First-principles data

derived from displacements and Berry phases for the dielectric response (r²SCAN+U) run on copper vanadium oxide CuV2O6 in #2 finished: lowest polar vibration = 109 cm⁻¹